Computed values

With DFT-r2SCAN, we obtain for Ti3RhP2 [P-4m2] a plasma frequency of 2.33 eV, a rms Fermi velocity of 2.00 ×10⁵ m/s, a resistivity times mean free path of 19.6 ×10⁻¹⁶ Ω m², a lowest plasma frequency of 1.81 eV, a highest plasma frequency of 2.55 eV and a resistivity times mean free path along best axis of 17.1 ×10⁻¹⁶ Ω m².

Calculations on orthorhombic SrCa2Zn4 [No. 71] with DFT-r2SCAN yield a plasma frequency of 4.65 eV, a rms Fermi velocity of 4.98 ×10⁵ m/s, a resistivity times mean free path of 12.8 ×10⁻¹⁶ Ω m², a lowest plasma frequency of 4.24 eV, a highest plasma frequency of 5.19 eV and a resistivity times mean free path along best axis of 10.3 ×10⁻¹⁶ Ω m².